We ran r²SCAN+rVV10 on AuInSe$_2$ (No. 43) and found that its volume of the conventional unit cell is 867.5 Å³ and its number of formula units Z is 8.
We ran DFT-r2SCAN on Sc$_5$HfN$_6$ (No. 12) and found that its volume of the unit cell is 273.1 Å³ and its number of atoms in the cell is 24.
We ran N12 on NaAgSe (No. 67) and found that its volume of the unit cell (12 atoms) is 325.7 Å³.
When K$_2$H$_6$SnO$_6$ (No. 148) is calculated with MACE-MPA-0 (machine-learned potential), the cell volume (hexagonal axes) is 510.7 Å³ and the number of formula units Z is 3.